First-principles data

When Ba2CdSeO6 (space group Fm-3m) is calculated with rev-vdW-DF2, the volume of the unit cell (40 atoms) is 554.0 Å³.